Simulation summary

| Compound | Symmetry | Functional | Remark | Result |
|---|---|---|---|---|
| Sn2CuNi | P-3m1, #164 | DFT (PBE) | - | unit cell volume (4 atoms) 73.98 Å³; volume per atom 18.50 Å³ |
| Al3NiFe2 | P4/mmm, #123 | EAM (force field) | - | cell volume 80.26 Å³; number of formula units Z 1 |
| AlScYN3 | I4mm, #107 | DFT (PBE) | - | conventional cell volume (Z = 2) 144.1 Å³ |
| PbCdO2 | P4/mmm | rVV10 | - | conventional cell volume 64.50 Å³; number of atoms in the cell 4 |
| HfPt3B | Pm-3m | MS2 | - | conventional cell volume 74.67 Å³; number of formula units Z 1 |
| NaAgSe | Pnma, #62 | PET-OMat-S (machine-learned potential) | - | conventional cell volume (12 atoms) 263.8 Å³ |
| SnPbS2 | P21/m, #11 | rev-vdW-DF2 | doubtful | unit cell volume (Z = 2) 205.0 Å³ |
| Cd3Ti9CN2 | P-3m1, #164 | MACE-MPA-0 (machine-learned potential) | - | cell volume 221.9 Å³; number of formula units Z 1 |
| C18H12ClN3O3 | P-1, #2 | rVV10 | - | unit cell volume (74 atoms) 732.3 Å³ |
| KCuS | Pnma | r2SCAN+rVV10 | - | unit cell volume (12 atoms) 343.1 Å³ |
| MnZnNa2F7 | Imma, #74 | PBE+U | - | unit cell volume 587.8 Å³; number of atoms in the cell 44 |
| PdGeF8 | C2/c, #15 | r2SCAN meta-GGA | - | unit cell volume (Z = 4) 490.8 Å³; volume per atom 12.27 Å³ |